DFT results

CsNaLaCl5 (C2/c) | r²SCAN+rVV10 | energy above hull 99 meV/atom | cohesive energy 4.07 eV/atom | density 2.80 g/cm³
Bi25 Ga1 O39 (P1, No. 1) | r²SCAN | energy above hull 3 meV/atom | cohesive energy 3.94 eV/atom | density 9.16 g/cm³ | formation energy with spin-orbit coupling -1.151 eV/atom
MoTeSe (R3m) | r²SCAN+rVV10 | energy above hull 27 meV/atom | cohesive energy 4.24 eV/atom | density 7.26 g/cm³ | formation energy with spin-orbit coupling -0.498 eV/atom
Li2MgZrTe4 (P2/m) | r²SCAN+rVV10 | energy above hull 35 meV/atom | cohesive energy 3.69 eV/atom | density 5.15 g/cm³ | formation energy with spin-orbit coupling -1.053 eV/atom